When a two-dimensional (2D) nanosheet of InSbSe3 (R3m, #160) (1 ML) is calculated with PET-OMAD-S+D3(BJ) (machine-learned potential), the energy of cleavage is 0.67 J m-2.
We ran AM05 on CHf2O (R3m, #160) (constrained to the Hf2CN lattice) and found that its DOS within ~0.2 eV of EF is 0.344 states/eV per atom.
When Zn2(NH3)H(BH4)2(NH2) (P1) is calculated with PBE, the calculated smallest valence-to-conduction band separation at the same k-point is 4.11 eV.
We ran PBEsol on Li3Mo6N8 (R-3m, #166) and found that its magnetization M is 0.00 μB per atom.